Computed values

With r2SCAN, we obtain for CaCu(AsO4)(OH) [P212121] a net magnetic moment μ of 0.00 μB per atom. With r2SCAN-L, we obtain for Mn3Si [Pm-3n] a net magnetic moment μ of 0.69 μB per atom. With r2SCAN, we obtain for Mg$_{3}$CuAl$_{3}$Si$_{2}$ [P$\bar{6}$2m] an unscreened plasma frequency of 4.45 eV, a r.m.s. Fermi speed of 6.53 ×10⁵ m/s, a ρλ of 17.4 ×10⁻¹⁶ Ω m², a lowest plasma frequency ω$_{p}$ of 4.39 eV, a maximum plasma energy ħω_p of 4.56 eV and an electrical resistivity times electron mean free path (ρ·λ) for transport along the best axis of 16.9 ×10⁻¹⁶ Ω m². Calculations on CsRb$_{2}$RhF$_{6}$ [R$\bar{3}$] with LDA yield a bulk modulus B of 38 GPa.